Crystal & Space group & Functional & Remark & Result \\
\hline
K2CuVSe4 & Fddd & r2SCAN + spin-orbit coupling & The undoped crystal's own electrons and holes change the coefficient by 10 μV/K or more up to 10¹⁸ per cm³ at 900 K, and the second set's often at heavier doping and lower temperature too. Those values hang on the gap, and on giving electrons and holes the same relaxation time. r2SCAN usually makes a gap too narrow & intrinsic electrical conductivity in the a direction divided by the relaxation time at 600 K 0.00034 ×10¹⁸ per Ω m s; intrinsic electrical conductivity in the a direction divided by the relaxation time at 900 K 0.024 ×10¹⁸ per Ω m s; relaxation-time-normalized electrical conductivity of the undoped crystal parallel to the b axis at 600 K 0.00014 ×10¹⁸ per Ω m s; relaxation-time-normalized electrical conductivity of the undoped crystal parallel to the b axis at 900 K 0.0078 ×10¹⁸ per Ω m s; ratio of c-axis electrical conductivity to relaxation time at 600 K without doping 1.8e-05 ×10¹⁸ per Ω m s; ratio of c-axis electrical conductivity to relaxation time at 900 K without doping 0.0012 ×10¹⁸ per Ω m s \\
K3InSi2O7 & P63/mmc & DFT-r2SCAN & - & energy separation between the two highest valence bands 0.00 eV \\
InCu$_2$BSe$_4$ & No. 82 & DFT-r2SCAN & - & k²_max (thickness-shear mode) 0.6 %; thin-film piezo coefficient e31f (max.) 0.18 C/m²; energy harvesting figure of merit in the optimum orientation 0.3 GPa \\
Pb$_2$Hf$_3$C$_2$ & No. 164 & DFT-r2SCAN & - & crystal density 12.23 g/cm^3; cohesive energy 6.39 eV atom⁻¹; total density of states (TDOS) at E$_F$ 0.61 per eV per atom \\